First-principles data

TlSb2AsTe2 (space group P-3m1, #164)
functional: r2SCAN+rVV10
unit-cell volume: 179.1 Å³
number of atoms in the cell: 6

Fe2Ni3Pd4 (space group C2/m, #12)
functional: r²SCAN
unit-cell volume: 234.1 Å³
number of atoms in the cell: 18
volume per atom: 13.00 Å³

LaCo3Al2 (space group P6/mmm)
functional: PET-OMat-S (machine-learned potential)
volume of the unit cell: 93.47 Å³
number of formula units Z: 1

RbVCrO6 (space group Imma)
functional: r2SCAN+rVV10
unit cell volume: 461.7 Å³
number of formula units Z: 4

GaAl2P3 (space group I-4m2, #119)
functional: PBEsol
conventional cell volume (12 atoms): 244.2 Å³

α-PbO2-type SnO2 (space group Pbcn)
functional: PBEsol
unit cell volume: 143.2 Å³
number of formula units Z: 4

Ag2Cd5In4Se12 (space group P21, #4)
functional: r2SCAN+rVV10
volume of the conventional unit cell (Z = 2): 1323 Å³

Cu3FeS4 (space group I-42m)
functional: r²SCAN
unit cell volume (16 atoms): 281.9 Å³
volume per atom: 17.62 Å³

Ti2Pd5Pt (space group Pbam, #55)
functional: r²SCAN
cell volume (16 atoms): 236.8 Å³

TaMo3 (space group P4/mmm, #123)
functional: PET-MAD-S 1.6 (machine-learned potential)
volume of the unit cell (4 atoms): 64.89 Å³
volume per atom: 16.22 Å³

monoclinic chromium(III) chloride
functional: HSE06+D3
remark: D3 may have made this false
conventional cell volume (16 atoms): 346.6 Å³

SnSTe (space group R3m, #160)
functional: PBE+D3(BJ)
conventional cell volume (hexagonal axes): 229.6 Å³
number of atoms in the cell: 9

Ca3PdAs4 (space group Immm, #71)
functional: r²SCAN
volume of the unit cell (Z = 2): 387.2 Å³

Sr2Pt6Sn (space group Fm-3m)
functional: PBEsol
unit-cell volume: 729.0 Å³
number of atoms in the cell: 36

In2Ga2As3Sb (space group Pm)
functional: PET-MAD-S 1.6 (machine-learned potential)
conventional cell volume: 215.4 Å³
number of atoms in the cell: 8
volume per atom: 26.93 Å³

SeCl4 (space group C2/c)
functional: MACE-MPA-0 (a learned potential that was trained on PBE), at its own relaxed structure and not DFT's
volume of the unit cell (Z = 16): 2686 Å³